First-principles data

According to r²SCAN, a BiYLaTe(11-20) slab (space group No. 160) (4.5 Å thick film) has a surface energy σ of 0.77 J/m2.
At the GGA-PBEsol level, the (110) surface of Cr4Al (space group I4/m) (13.6 Å film) shows a surface energy σ of 3.72 J/m2.
According to r2SCAN+rVV10, a BeTe(11-22) slab (space group No. 186) (remark: may be polar) has a surface energy σ of 0.79 J/m2.
At the r²SCAN level, a Cu4P3Se4(100) slab (space group No. 2) (Cu-terminated, with P beneath) shows a surface energy σ of 0.31 J/m2.
At the r²SCAN level, a LuO2(010) slab (space group No. 12) (3.6 Å thick film) shows a surface energy σ of 1.43 J/m2.
According to PET-OMAD-S (machine-learned potential), a Rh3Ti2(001) slab (space group No. 139) (7.5 Å thick film) has a surface energy σ of 1.70 J/m2.
According to HSE06, an AlCuNi(010) slab (space group No. 63) (5.9 Å thick film) (remark: doubtful: it includes the strain energy of another functional's geometry) has a surface energy σ of 2.00 J/m2.
According to r²SCAN, the (110) surface of TaRuAs (space group F-43m) (ending in TaRuAs over TaRuAs) has a surface energy σ of 2.17 J/m2.
At the r2SCAN+U level, a NiSrF6(11-20) slab (space group No. 166) (terminated by 2 F, with SrNiF2 beneath) shows a surface energy σ of 0.28 J/m2.
According to GGA-PBEsol, a GaNiLa2Si2(100) slab (space group No. 44) (6.2 Å thick film) has a surface energy σ of 1.43 J/m2.
At the r²SCAN level, a TaHfP2(110) slab (space group No. 59) shows a surface energy σ of 1.59 J/m2.
At the r2SCAN+rVV10 level, a MoCsO3F(110) slab (space group No. 113) shows a surface energy σ of 0.53 J/m2.
According to r²SCAN, an ordered Mg0.25Zn0.75O(010) slab (space group No. 11) (6.0 Å thick film) has a surface energy σ of 1.83 J/m2.
At the r2SCAN+rVV10 level, the (101) surface of AlSbO4 (space group P21212) shows a surface energy σ of 1.78 J/m2.
According to r2SCAN+SOC, an Ag2Ca3F8(100) slab (space group No. 10) (13.3 Å thick film) (remark: doubtful: it includes the strain energy of another functional's geometry) has a surface energy σ of 0.31 J/m2.
At the r2SCAN+rVV10 level, an Al2MgTe4(120) slab (space group No. 25) shows a surface energy σ of 0.41 J/m2.
At the r²SCAN level, the (111) surface of HfRh3B (space group Pm-3m) shows a surface energy σ of 2.24 J/m2.
According to r²SCAN, a SnCdGeAsP(001) slab (space group No. 1) has a surface energy σ of 0.75 J/m2.
According to r2SCAN+rVV10, a HfGdF7(001) slab (space group No. 4) has a surface energy σ of 0.39 J/m2.
At the r2SCAN+rVV10 level, a TaAgCs2Te4(001) slab (space group No. 70) shows a surface energy σ of 0.17 J/m2.
At the r²SCAN level, a Ti2Zr3Pb5O15(001) slab (space group No. 8) shows a surface energy σ of 1.07 J/m2.
According to r2SCAN+rVV10, a Sn3TeS6(023) slab (space group No. 5) has a surface energy σ of 0.46 J/m2.
At the PBEsol+D3(BJ) level, the (101) facet of cassiterite (SnO2) (5.3 Å thick film) (remark: doubtful: it includes the strain energy of another functional's geometry) shows a surface energy σ of 1.87 J/m2.
At the r²SCAN level, a Pt3Ge(001) slab (space group No. 12) (terminated by half a layer of Pt, with Ge beneath) shows a surface energy σ of 1.72 J/m2.
At the r2SCAN+rVV10 level, a C6H8Ag2N4O6S(100) slab (space group No. 2) (H-terminated, with O (out of HO), H (out of HO) and O beneath) shows a surface energy σ of 0.30 J/m2.
At the r2SCAN+rVV10 level, the (11-26) surface of HgReCl6 (space group P-31c) shows a surface energy σ of 0.20 J/m2.
According to r2SCAN+rVV10, a Rh2CaO4(001) slab (space group No. 62) has a surface energy σ of 1.93 J/m2.
At the r²SCAN level, an ordered Sc0.5Al0.5N(120) slab (space group No. 26) shows a surface energy σ of 1.79 J/m2.
At the r²SCAN level, a monoclinic CoGe(31-2) slab (Ge-terminated, with CoGe beneath) shows a surface energy σ of 1.77 J/m2.
According to r²SCAN, a Zn2Cu3Fe3(001) slab (space group No. 123) has a surface energy σ of 1.58 J/m2.
According to r²SCAN, a TiSc2N3(001) slab (space group No. 139) has a surface energy σ of 1.29 J/m2.
At the r²SCAN level, an AlBe3Co4(110) slab (space group No. 229) (spin polarization neglected) shows a surface energy σ of 2.78 J/m2.